Formula, Symmetry, Case, Method, Remark, Result
trigonal GaAlPAs, P3m1, -, GGA-PBEsol, without LO-TO splitting, maximum zone-center phonon frequency (no LO-TO splitting) 419 cm-1
rhombohedral Zn₃Al₂Se₆, R3, -, r²SCAN, -, spontaneous polarization P_s 57.4 μC/cm²; switching energy barrier ΔE (upper limit) 133 meV atom⁻¹; upper limit on the depth of the polar energy well 133 meV atom⁻¹; upper bound on the ideal switching field 41.4 MV/cm; energy of the nonpolar reference structure relative to the polar phase 133 meV atom⁻¹
orthorhombic AlB₃P₂As₂, Cmm2, -, PET-OMat-S (machine-learned potential), -, compression modulus 117 GPa
rhombohedral Zr₃Al₄C₆, R3̄m, "vacancy-mediated Al self-diffusion, path: the easiest", r2SCAN on a learned potential's paths, -, migration energy 1.41 eV
rhombohedral Sc₄PdPt₂ (0001) surface, R3̄m, "Sc-terminated, with Pt beneath", r²SCAN, -, work function φ 2.66 eV
SrMg₂SbAs, P3̄m1, random alloy, HSE, -, theoretical E_g^SOC 1.51 eV; theoretical E_g^dir 2.18 eV; theoretical bandgap bowing coefficient b 0.24 eV
cubic Mg₃SnO (100) surface, Pm3̄m, -, r²SCAN, -, E_surf 1.06 J m⁻²
tetragonal Mn₂IrSi, I4̄m2, -, r²SCAN, -, magnetic moment 0.00 μ_B/atom
KMnF4·H2O, C2/c, "(10-1) surface, ending in H over HO, from the bulk band edges", HSE, -, CBM depth below vacuum 3.61 eV
orthorhombic C₃H₉Cl₃MnN₂O₂, Pca2₁, -, r2SCAN+U+rVV10, -, electron effective mass along a 5.8 m0; effective mass of electrons along the crystallographic c axis 18 m0
rhombohedral K₂Hg(SO₄)₂, R3̄m, -, HSE, -, theoretical energy band gap 3.31 eV
monoclinic NaLi₂BeF₆, C2/c, -, HSE, -, theoretical energy band gap 4.00 eV